| Compound | Space group | Functional | Result |
|---|---|---|---|
| LiNbO2 | P-3m1 | SevenNet-l3i5 (machine-learned potential) | volume of the unit cell 174.4 Å³; number of atoms in the cell 16 |
| BaCaNi2Si2 | P4mm | PET-OMat-S (machine-learned potential) | volume of the unit cell 134.6 Å³; number of formula units Z 1 |
| MgZn | Pmma | r²SCAN | volume of the unit cell 68.88 Å³; number of formula units Z 2 |
| B4H20K2MgN4 | I41/a | r²SCAN | volume of the unit cell (Z = 4) 1219 Å³ |
| Br9CdCs3Cu2 | P-3m1 | r2SCAN+U+rVV10 | volume of the unit cell 440.6 Å³; number of atoms in the cell 15; volume per atom 29.37 Å³ |
| N13Nb12 | C2/m | r²SCAN | volume of the unit cell 1640 Å³; number of formula units Z 6 |
| AgCl6Rb2Sb | R-3 | r2SCAN+rVV10 | volume of the unit cell (hexagonal axes, 30 atoms) 864.6 Å³ |
| CoMo4P | I422 | optB88-vdW | volume of the unit cell (12 atoms) 168.6 Å³ |
| O6Sn2Th | P-31m | GGA-PBEsol | volume of the unit cell 124.6 Å³; number of formula units Z 1; volume per atom 13.84 Å³ |
| bowieite (rhodium(III) sulfide) | - | revPBE+D3 | volume of the unit cell (Z = 4) 304.2 Å³ |
| AgCl6S2 | P-1 | r2SCAN+rVV10 | volume of the unit cell (9 atoms) 225.7 Å³ |
| NaHgSe | C2/m | r²SCAN | volume of the unit cell (12 atoms) 342.7 Å³; volume per atom 28.55 Å³ |